Simulation summary

GaB3P4 in P-43m / PBEsol (remark: doubtful: the gap is so narrow that the bands may be inverted) / electron effective mass m* 0.22 mₑ
NaMgF3 in Cmcm / r2SCAN / high-frequency dielectric constant 1.92 / frequency of the lowest-lying optical mode 110 cm-1 / maximum phonon frequency ω_max at Γ (with NAC) 604 cm-1 / Pekar factor 1/ε∞ − 1/ε_0 0.355
Nb8C7 in P4_332 / r2SCAN / spectral width of the hyperbolic region 0.00 eV / C* (CIE L*C*h) 8 / CIELAB lightness 80 / a* (CIE 1976 L*a*b*) 0.00 / b* color value (+ yellow, − blue) 8 / minimum ħω_p over polarizations 3.74 eV
NbWMo2 in Fm-3m / PET-MAD-S 1.6 (machine-learned potential) (remark: without LO-TO splitting) / ω_max(Γ) 209 cm-1
LaPdPb in P-62m / r2SCAN / magnetization M 0.00 μ_B/atom
WF3 in R-3c / r2SCAN / modulus of elasticity in shear 15 GPa / Young modulus 38 GPa
VGa2 in I4_1/amd / r2SCAN / largest site-resolved magnetic moment 1.36 Bohr magnetons / magnetic polarization J 0.00 T / absolute spin polarisation at the Fermi level 0.0 % / lowest energy among non-FM spin configurations, referenced to FM -22 meV per magnetic atom
B1 RbCl / PBEsol / bulk modulus K 17 GPa [measured: bulk modulus = 15.6 GPa (ultrasonic)]
ThP2S6 in P4_2/m / r2SCAN+rVV10 / atomic volume 26.2 Å³ per atom
SrCdSbBr in P-3m1 / derived from a calculation of effective masses (r2SCAN on HSE06+D3's structure, without spin-orbit coupling) / r2SCAN mean in-plane electron effective mass me* 0.10 mₑ
MnOF in P4_12_12 / r2SCAN+rVV10 / D_calc 4.73 g/cm3 / formation energy ΔEcp relative to the most competing phases 16 meV atom⁻¹ / cohesive energy (E_coh) 4.88 eV per atom
InAlN2 in P3m1 / PBEsol / single-crystal elastic constant C13 96.05 GPa / single-crystal elastic constant C33 332.6 GPa / single-crystal elastic constant C44 62.10 GPa / ν (Hill average) 0.297 / HV (empirical estimate) 11.44 GPa / polycrystalline longitudinal elastic wave velocity vl 6.938 km s⁻¹
VGeSi in P4/nmm / PBEsol / single-crystal elastic constant C33 329.6 GPa / single-crystal elastic constant C44 178.4 GPa / direction-averaged Drude plasma frequency 4.513 eV / in-plane Drude plasma frequency 4.839 eV / c-axis Drude plasma frequency 3.775 eV / (ρλ)_avg over directions 12.57 10⁻¹⁶ Ω m²
Zr3Mo2AlN6 in P3m1 / SevenNet-l3i5 (machine-learned potential) / lowest q = 0 optical phonon frequency ν_opt (minus sign if imaginary) 12.06 cm-1
LaNiPt4 in P-6m2 / isotropic Eliashberg theory in PBEsol / isotropic Eliashberg Tc 0.2 K
LuCoAl in R-3m / r2SCAN / magnetization M 0.00 μ_B/atom